Computed values

BaAl₂O₄ (barium aluminate) (P6₃22)
functional: a fit to the RPA's screening (on r²SCAN's bands)
inverse range of the dielectric screening: 1.35 Å⁻¹

Ca₃Pd₂P₃ (Cmcm)
functional: r2SCAN
DOS at the Fermi level: 0.30 per eV per atom

Zr3C (R-3c)
functional: rSCAN
cell volume per atom: 19.0 A^3/atom

NiCuAl₂ (Fm3̄m)
functional: HSE06
DOS within ~0.2 eV of EF: 0.176 states/eV per atom
average electron speed at the Fermi level: 13.31 10⁵ m/s